Computed values

Compound & Space group & Method & Calculated E_g [eV] \\
\hline
tetragonal Ag2CdSnTe4 & I-4 & DFT-HSE06 & 0.81 \\